AgSe3I (Pmna)
functional: r2SCAN+rVV10
isochoric heat capacity (50 K): 66.0 J/(mol K)
isochoric heat capacity (100 K): 97.5 J/(mol K)
isochoric heat capacity (200 K): 116.0 J/(mol K)
isochoric heat capacity (298 K): 120.5 J/(mol K)
isochoric heat capacity (600 K): 123.5 J/(mol K)
isochoric heat capacity (1000 K): 124.5 J/(mol K)

perovskite RuYO3, (001) facet, 10.2 Å film
functional: PBEsol+DMFT
electronic heat capacity coefficient γ: 25.385 mJ/(mol K²)